{"formula": "Pnma Ca2Ge(011) on I-42d CuGaS2(110)", "xc": "r²SCAN+rVV10", "work of separation [J/m²]": 1.36, "shortest distance across [Å]": 2.39, "interface dipole [eV]": -1.87}
{"formula": "MnSbF4", "sg": "I41/amd", "xc": "r²SCAN+U", "field gradient Vzz (Mn) [×10²¹ V/m²]": 2.78, "field gradient's asymmetry (Mn)": 0.00, "quadrupole coupling size (Mn) [MHz]": 22.2, "highest NQR line (Mn) [MHz]": 6.66, "field gradient Vzz (Sb) [×10²¹ V/m²]": -72.2, "field gradient's asymmetry (Sb)": 0.00}
{"formula": "tetragonal Zr₂Ga", "sg": "I4/mcm", "xc": "r²SCAN", "permittivity at 633 nm (ε1)": 1.2, "permittivity at 633 nm (ε2)": 16}
{"formula": "monoclinic C₅H₈N₁₀", "sg": "P2₁", "xc": "r²SCAN+rVV10", "elastic constant (C46) [GPa]": 3.9}
{"formula": "Ti2Ir2Cu2GaAl", "sg": "P-4m2", "xc": "r²SCAN", "elastic constant (C11) [GPa]": 300, "elastic constant (C12) [GPa]": 104, "elastic constant (C13) [GPa]": 182, "elastic constant (C33) [GPa]": 221, "elastic constant (C44) [GPa]": 98.7, "elastic constant (C66) [GPa]": 21.9}
{"formula": "tetragonal Ba₂PdGa₄Ge₃", "sg": "P4̄m2", "xc": "r²SCAN", "states at the Fermi level [per eV per atom]": 0.32}
{"formula": "Lu₃Ga₅O₁₂ garnet", "case": "N_O", "xc": "r²SCAN with HSE06 band edges", "zero phonon line (electron capture at charge 0) [eV]": 2.78, "relaxation energy (electron capture at charge 0) [eV]": 1.19, "mean phonon energy (electron capture at charge 0) [meV]": 52, "lower bound on the Huang Rhys factor (electron capture at charge 0)": 22.9, "classical barrier to nonradiative capture (electron capture at charge 0) [eV]": 0.53, "emission peak if radiative (electron capture at charge 0) [eV]": 1.59}
{"formula": "BiMgS2Cl", "sg": "C2/m", "xc": "r²SCAN", "nearest neighbours (Mg–S) [Å]": 2.53, "nearest neighbours (Mg–Cl) [Å]": 2.57, "nearest neighbours (Bi–S) [Å]": 2.60}
{"formula": "monoclinic V₃Mo₃Fe", "sg": "P2₁/m", "xc": "r²SCAN", "net moment [μB per atom]": 0.0}
{"formula": "monoclinic Ba₃AsS", "sg": "P2₁/m", "xc": "r²SCAN+rVV10", "bulk modulus [GPa]": 31}
{"formula": "orthorhombic ordered W₀.₅Mo₀.₅O₃", "sg": "Amm2", "case": "Zr_Mo", "xc": "r²SCAN, against HSE06's band edges", "defect's donor level, below the conduction-band bottom [eV]": 1.41, "defect's acceptor level, above the valence-band top [eV]": 1.32, "defect's deepest level, from the nearer band edge [eV]": 1.32}
{"formula": "rhombohedral Ba₂Pt₆GeAs", "sg": "R3̄m", "xc": "r²SCAN", "quadrupole coupling size (Ge) [MHz]": 46.6, "highest NQR line (Ge) [MHz]": 7.76, "field gradient Vzz (As) [×10²¹ V/m²]": -0.88, "field gradient's asymmetry (As)": 0.00, "quadrupole coupling size (As) [MHz]": 6.64, "highest NQR line (As) [MHz]": 3.32}